Computed values

## NbHTeSe (space group R3m)
r²SCAN + SOC results
valence-band spin splitting Δv: 130 meV
conduction-band spin splitting: 24 meV

## AuC₃NH₅Cl (space group P2₁/m)
r²SCAN + SOC results
valence-band spin splitting Δv: 0.00 meV
spin-splitting coefficient αVB: 0.00 eV Å
conduction-band spin splitting: 0.00 meV
SOC-induced spin-splitting parameter α (conduction band): 0.00 eV Å

## MgCO₃ (space group P321)
r²SCAN + SOC results
valence-band spin splitting Δv: 1 meV
conduction-band spin splitting: 0.00 meV

## C₁₅H₁₄N₂O (space group P-1)
r²SCAN + SOC results
valence-band spin splitting Δv: 0.00 meV
spin-splitting coefficient αVB: 0.00 eV Å
conduction-band spin splitting: 0.00 meV
SOC-induced spin-splitting parameter α (conduction band): 0.00 eV Å

## hexagonal elpasolite Cs2NaAlF6 (space group R-3m)
r²SCAN + SOC results
valence-band spin splitting Δv: 0.00 meV
spin-splitting coefficient αVB: 0.00 eV Å
conduction-band spin splitting: 0.00 meV
SOC-induced spin-splitting parameter α (conduction band): 0.00 eV Å

## C8H12Cd2O11 (space group P-1)
r²SCAN + SOC results
valence-band spin splitting Δv: 0.00 meV
spin-splitting coefficient αVB: 0.00 eV Å
conduction-band spin splitting: 0.00 meV
SOC-induced spin-splitting parameter α (conduction band): 0.00 eV Å

## Na₂AuH₅ (space group I4mm)
r²SCAN + SOC results
valence-band spin splitting Δv: 18 meV
spin-splitting coefficient αVB: 0.25 eV Å
conduction-band spin splitting: 3 meV
SOC-induced spin-splitting parameter α (conduction band): 0.17 eV Å

## C₁₂H₈CdN₄O₂ (space group P2₁/c)
r²SCAN + SOC results
valence-band spin splitting Δv: 0.00 meV
spin-splitting coefficient αVB: 0.00 eV Å
conduction-band spin splitting: 0.00 meV
SOC-induced spin-splitting parameter α (conduction band): 0.00 eV Å

## Rb₄CuAuAs₂ (space group C2/m)
r²SCAN + SOC results
valence-band spin splitting Δv: 0.00 meV
spin-splitting coefficient αVB: 0.00 eV Å
conduction-band spin splitting: 0.00 meV
SOC-induced spin-splitting parameter α (conduction band): 0.00 eV Å

## arsenopyrite-type RuSbTe (space group P2₁/c)
r²SCAN + SOC results
valence-band spin splitting Δv: 0.00 meV
spin-splitting coefficient αVB: 0.00 eV Å
conduction-band spin splitting: 0.00 meV
SOC-induced spin-splitting parameter α (conduction band): 0.00 eV Å

## AuGaS2 (space group R-3m)
r²SCAN + SOC results
valence-band spin splitting Δv: 0.00 meV
spin-splitting coefficient αVB: 0.00 eV Å
conduction-band spin splitting: 0.00 meV
SOC-induced spin-splitting parameter α (conduction band): 0.00 eV Å

## C₇H₅N₅O₃ (space group Pnma)
r²SCAN + SOC results
valence-band spin splitting Δv: 0.00 meV
spin-splitting coefficient αVB: 0.00 eV Å
conduction-band spin splitting: 0.00 meV
SOC-induced spin-splitting parameter α (conduction band): 0.00 eV Å